Simulation summary

[r2SCAN+rVV10 shifted to the HSE06 gap] TlAgReCl6 (P-31c, trigonal): refractive index at 589 nm (E ⊥ c) = 2.14, refractive index at 589 nm for light polarized along c = 2.08
[GGA-PBEsol] B19 MoRh: density of electronic states g(E) within roughly 0.2 eV on either side of the Fermi level = 0.771 states/eV per atom, average electron speed at the Fermi level = 5.168 10⁵ m/s
[r²SCAN] CuW2O6 (Pmma, orthorhombic): V/N = 13.4 Å3/atom
[r²SCAN] Rb6Si10O23 (Amm2, orthorhombic): elastic modulus c11 = 99.7 GPa, elastic modulus c12 = -0.7 GPa, elastic modulus c13 = 5.4 GPa, elastic modulus c22 = 95.4 GPa, elastic modulus c23 = 34.8 GPa, elastic modulus c33 = 88.1 GPa
[r²SCAN] YFeAl11 (C2/m, monoclinic) (remark: metallic, and in good metals electrons carry most of the heat): bulk modulus divided by modulus of rigidity = 1.91, longitudinal acoustic velocity = 6.69 km/s, transverse sound velocity = 3.71 km/s, average acoustic velocity = 4.14 km/s, characteristic Debye temperature Θ = 485 K, minimum lattice thermal conductivity = 1.2 W/m-K
[r2SCAN+rVV10] C10H8Cl2N2O3S2Sb2 (P-1, triclinic): theoretical smallest direct gap including spin–orbit coupling (SOC) = 3.00 eV
[r2SCAN with HSE06 band edges] alpha-Si3N4 (P31c, trigonal), point defect Li_{Si}, site 6c at 0.08 0.51 0: unpaired-electron count n_unp at a net charge of +3 = 0.00, unpaired-electron count n_unp at a net charge of +2 = 1, unpaired-electron count n_unp at a net charge of +1 = 0.00, unpaired-electron count n_unp at a net charge of 0 = 1, unpaired-electron count n_unp at a net charge of -1 = 0.00, unpaired-electron count n_unp at a net charge of -2 = 1
[r²SCAN] Sc3Mg2Ni3 (P63/mcm, hexagonal): E_form = -0.28 eV per atom